Q: What does DFT (r2SCAN) give for LaLu3S6 in P21/m (remark: no self-trapped carrier was found)?
A: The hole self-trapping energy is 0.00 eV.

Task: estimate the DFT (r2SCAN) result for Sc6TeO12 in R-3.
Answer: hole self-trapping energy 0.67 eV and depth of the self-trapped hole's level 1.96 eV